{"formula": "cubic Lu2O3(100) on triclinic HfZrO4(001) [baddeleyite (001)]", "xc": "r2SCAN+rVV10", "work of separation [J/m²]": 1.93, "shortest distance across [Å]": 2.07, "interface dipole [eV]": -0.01}
{"formula": "PbSeS", "sg": "P21212", "case": "2 + 2 superlattice", "xc": "PBEsol", "onset of strong absorption (10 per μm) [eV]": 0.945, "reflectance at 589 nm [%]": 34.93, "refractive index at 589 nm": 3.449, "extinction coefficient at 589 nm": 1.186, "refractive index at 193 nm": 1.352, "extinction coefficient at 193 nm": 1.913}